formula & space group & case & functional & remark & result \\
\hline
N$_{2}$SiSr & No. 64 & - & r2SCAN & elastically unstable & elastic constant (C11) 302 GPa; elastic constant (C12) 46.4 GPa; elastic constant (C13) 48.3 GPa; elastic constant (C22) 165 GPa; elastic constant (C23) 83.1 GPa; elastic constant (C33) 239 GPa \\
AgCuZnGeTe4 & I-4 & at 300 K & r2SCAN+rVV10 & - & lattice thermal conductivity (a) 3.5 W/(m K); lattice thermal conductivity (b) 3.5 W/(m K); lattice thermal conductivity (c) 2.8 W/(m K) \\
AgCa$_{2}$CoN$_{2}$ & No. 47 & - & r2SCAN & - & energy above hull 130 meV/atom; cohesive energy 4.11 eV/atom; density 4.72 g/cm³ \\
monoclinic tungsten(IV) oxide & No. 14 & - & r2SCAN with spin-orbit coupling & - & inversion energy by r2SCAN (negative if inverted) 0.03 eV \\
Ni$_{2}$ScZn$_{3}$ & No. 191 & - & r2SCAN & - & elastic constant (C11) 198 GPa; elastic constant (C12) 86.6 GPa; elastic constant (C13) 88.5 GPa; elastic constant (C33) 242 GPa; elastic constant (C44) 55.5 GPa \\
TiRh3 & Pm-3m & -3% uniaxial strain along [111] & HSE06 & without LO-TO splitting & highest zone-center phonon 261 cm⁻¹ \\
Mg2GeSe4 & Fd-3m & at 3 GPa & r2SCAN & - & lowest optical phonon at the zone centre (negative if imaginary) 63.90 cm⁻¹ \\
AsTe & No. 2 & at 300 K & r2SCAN+rVV10 & - & median speed (heat carriers along the worst direction) 0.87 km/s; median lifetime (heat carriers along the worst direction) 6.6 ps \\
Te$_{3}$Ti$_{2}$ & No. 11 & - & r2SCAN & - & Curie temperature 167 K; mean field temperature 543 K; Curie Weiss temperature 543 K; magnon bandwidth 594 meV \\
amorphous Si40Al31Ti19B10 oxide & - & - & r2SCAN+rVV10 & a learned potential made the glass & harmonic heat capacity (500 K) 0.957 J/(g K); harmonic heat capacity (600 K) 1.01 J/(g K) \\
LiN$_{6}$Na$_{3}$Np$_{2}$ & No. 12 & - & r2SCAN & - & formation energy -0.79 eV per atom \\
K$_{2}$AlF$_{5}$·H$_{2}$O & No. 63 & F$_{\mathrm{O}}$ defect, in the growth that favours it most & r2SCAN with HSE06 band edges & - & formation energy with Fermi level at valence band top (charge +1) -2.38 eV; formation energy with Fermi level at valence band top (charge -1) 7.32 eV \\